[r2SCAN] ZnMnCr₄Se₈ (space group F4̄3m), at 300 K: phonon frequency below which 50% of the heat is carried = 45 cm-1, phonon frequency below which 90% of the heat is carried = 95 cm-1
[HSE06] Tl₂HgS₄ (space group I4̄): calculated direct band gap = 1.12 eV